Simulation summary

tetragonal HgIn₂Te₄ (mercury indium telluride) (P4̄2c), temperature: 600, bands: hse06, carriers: holes, doping: 19 / perturbation theory (r²SCAN) / optical dielectric constant (AMSET input): 9.7
tetragonal HgAg₂SiTe₄ (I4̄), temperature: 600, bands: hse06, carriers: holes, doping: 19 / perturbation theory (r²SCAN) / optical dielectric constant (AMSET input): 10.8
Rb5AuI4 (I4/mmm), temperature: 300, bands: hse06, carriers: holes, doping: 19 / perturbation theory (r²SCAN) / optical dielectric constant (AMSET input): 2.9
monoclinic GaCuTeS (Cc) / perturbation theory (r²SCAN) / optical dielectric constant (AMSET input): 9.7